Calculated properties

elpasolite Cs2LiLaCl6 in Fm-3m, window: 100 400 by PBEsol => strongest Raman line between 100 and 400 cm⁻¹ 113 cm⁻¹, scattering efficiency of the strongest Raman line between 100 and 400 cm⁻¹ 212.6 10⁻⁹ per cm and steradian, scattering efficiency of all the Raman lines between 100 and 400 cm⁻¹, longitudinal ones aside 291.9 10⁻⁹ per cm and steradian, share of the strongest Raman line between 100 and 400 cm⁻¹ in the area of all above 50 cm⁻¹, longitudinal ones aside 73 %, highest vibration at Γ, without the longitudinal shift 275 cm⁻¹